First-principles data

When Sc on AlGaAs2(110) is calculated with r2SCAN with HSE06 band edges (remark: this method failed a lab check: a barrier's change between two contacts on one III–V crystal; this method failed a lab check: a barrier's change between two nitrides or other such compounds on Si or Ge), the n-SBH is 0.602 eV and the p-SBH is 1.14 eV. We ran r2SCAN on LiAgAl₂Se₃Te in #1 and found that its mean electronic dielectric constant ε∞ is 5.641 and its directionally averaged long-wavelength refractive index is 2.375. We ran rev-vdW-DF2 on La₄PbGeI₄ in #12 and found that its compression modulus is 23 GPa. When FeTeSe in #31 is calculated with r2SCAN, the average QTAIM charge of Fe is 0.83 e, the average QTAIM charge of Te is -0.19 e and the average QTAIM charge of Se is -0.63 e. We ran Boltzmann equation in the hybrid HSE06, with O's mass set to 4 on pyrite-type stannic oxide in #205 (temperature: 300, mass of: O, mass: 4.0) and found that its wave-like tunneling fraction of κL at room temperature from the HSE06 Boltzmann transport equation with one element's atomic mass altered is 0.70 %, its 4ph share of the total scattering rate of heat-carrying phonons at room temperature (HSE06 phonon BTE, mass substitution on one element) is 1.9 %, its Λ50% of κL accumulation (300 K, BTE, HSE06, one element's mass changed) is 74.6 nm, its lattice thermal conductivity along the a axis at room temperature from the Boltzmann transport equation using HSE06, with the mass of one element altered is 39.14 W/(m·K), its κL along b at room temperature (BTE, HSE06, one element's mass modified) is 39.14 W/(m·K) and its HSE06 phonon thermal conductivity in the c direction at room temperature from the Boltzmann transport equation with the mass of one atomic species changed is 39.14 W/(m·K). We ran r2SCAN on Nb4InB2S in P-6m2 and found that its stiffness coefficient c11 is 305 GPa, its stiffness coefficient c12 is 82.5 GPa, its stiffness coefficient c13 is 107 GPa, its stiffness coefficient c33 is 285 GPa and its stiffness coefficient c44 is 127 GPa. We ran rev-vdW-DF2 on iridium monoboride in #194 and found that its cell volume per atom is 10 Å³/atom. When Ta3VSb12O32 in P1 is calculated with r2SCAN, the calculated energy band gap is 1.7 eV. We ran HSE06 + spin-orbit coupling on a GaSb/In₀.₆₂₅Al₀.₁₈₇₅Ga₀.₁₈₇₅As heterostructure, (001) orientation, at the in-plane lattice constant of GaSb and found that its Ec(In₀.₆₂₅Al₀.₁₈₇₅Ga₀.₁₈₇₅As) - Ec(GaSb) is -0.638 eV, its Ev(GaSb) - Ev(In₀.₆₂₅Al₀.₁₈₇₅Ga₀.₁₈₇₅As) is 0.550 eV, its calculated band gap of GaSb is 0.589 eV and its calculated band gap of In₀.₆₂₅Al₀.₁₈₇₅Ga₀.₁₈₇₅As is 0.501 eV. When TaTiNb₄Si₄ in #83 is calculated with MS2, the calculated energy band gap is 0.0 eV. We ran r2SCAN+D3 on a-Ge₁₀Si₁₇Se₇₃ (remark: a learned potential made the glass) and found that its calculated Eg excluding tail states is 1.919 eV. We ran r2SCAN on Eu₃(BH₄)₃(BO₃) in #36 and found that its average volume of europium atoms by Bader partitioning is 19.1 Å^3, its average volume of hydrogen atoms by Bader partitioning is 9.8 Å^3, its average volume of boron atoms by Bader partitioning is 3.3 Å^3 and its average volume of oxygen atoms by Bader partitioning is 15.5 Å^3. We ran r2SCAN on Sr₂Pt₄Ga₃As in #115 and found that its Sr 4d partial density of states at the Fermi level per eV per Sr atom is 0.27, its Pt 5d partial density of states at the Fermi level per eV per Pt atom is 0.27, its Ga 4s partial density of states at the Fermi level per eV per Ga atom is 0.086, its Ga 4p partial density of states at the Fermi level per eV per Ga atom is 0.35, its As 4s partial density of states at the Fermi level per eV per As atom is 0.050 and its As 4p partial density of states at the Fermi level per eV per As atom is 0.29. We ran HSE06 on CuHg2InTe4 in I-42m and found that its net magnetization is 0.0 μ_B/atom. When Nb₃WO₈ in #221 (ε_[111] = +0.8%, uniaxial) is calculated with PBEsol, the softest optical mode frequency at q = 0 (negative if unstable) is -174.4 cm^-1. When P63mc CdSe(10-10) on Fm-3m PbS(100), fit 2 is calculated with r2SCAN+rVV10, the ideal work of separation is 0.393 J m-2, the shortest distance across the interface is 2.63 Å and the interface dipole is 1.02 eV. We ran r2SCAN+rVV10 on C14H8Cd3N10S6 in P-1 and found that its effective hole mass at 12 degrees from the direction perpendicular to the a–c plane is 6.1 m_0 and its mh at 10° to [100] is 22 m_0. We ran HSEsol on NaCaBrCl₄ in #62 and found that its low-frequency dielectric constant is 10. We ran BEEF-vdW on CaOCl in #12 and found that its cell volume per atom is 21 Å³/atom. When strontium peroxide in #63 (with the lattice vectors of CaO₂) is calculated with LDA, the calculated lowest direct bandgap is 2.856 eV. We ran r2SCAN on Co12P7 in P-6 and found that its ΔHf is -0.4 eV/atom. When Na2MgCl4 in Cmmm is calculated with PBEsol, the cell volume per atom is 24 Å³/atom. We ran r2SCAN+rVV10 on amorphous 60Al₂O₃·40Y₂O₃ (remark: a learned potential made the glass) and found that its harmonic phonon specific heat at 100 K is 0.208 J/(g K), its harmonic phonon specific heat at 150 K is 0.334 J/(g K), its harmonic phonon specific heat at 200 K is 0.438 J/(g K), its harmonic phonon specific heat at 250 K is 0.519 J/(g K), its harmonic phonon specific heat at room temperature is 0.580 J/(g K) and its harmonic phonon specific heat at 400 K is 0.663 J/(g K). When Hf2TaAl in Cmcm is calculated with r2SCAN, the calculated energy band gap is 0.0 eV. We ran r2SCAN+rVV10 on Rb5PuO4 in P-1 and found that its net magnetization is 0.0 μ_B/atom. We ran r2SCAN+D3(BJ) on C₆H₈B₂O₄ in #2 (under biaxial strain of +1.2% in the (010) plane) and found that its CBM effective mass is 1.30 m_0. When K₃PaO₄ in #65 is calculated with r2SCAN, the splitting of the top two valence bands is 0.48 eV. When electrons in Bi6HfO8(PO4)2 in C2 is calculated with HSE06 + spin-orbit coupling, the thermopower at room temperature for a doping level of 1e+18 cm⁻³ is -526 μV K⁻¹, the thermopower at room temperature for a doping level of 1e+19 cm⁻³ is -328 μV K⁻¹, the thermopower at room temperature for a doping level of 1e+20 cm⁻³ is -138 μV K⁻¹ and the thermopower at room temperature for a doping level of 1e+21 cm⁻³ is -17 μV K⁻¹. We ran SOGGA on CdZn3Se2Te2 in Pm (-3.6% biaxial strain in the (010) plane) and found that its cell volume per atom is 25 Å³/atom. When the V_Cu defect in wurtzite-stannite copper cadmium germanium selenide is calculated with r2SCAN with HSE06 band edges, the charge-state transition level (0/-) referenced to the VBM is 0.05 eV and the charge-state transition level (0/-) under the CBM is 0.89 eV. When Eu₂AgAuAs₂ in #187 is calculated with MS-PBEl, the DOS within ~0.2 eV of EF is 1.155 states/eV per atom, the spin polarization near the Fermi level is 98.30 % and the largest local magnetic moment (spin contribution) is 6.589 μB. We ran r2SCAN on ordered Mg₀.₂₅Zn₀.₇₅S in #215 (remark: signs depend on the cell's orientation) and found that its lattice-mediated part of the Pockels coefficient r41 is -0.26 pm/V.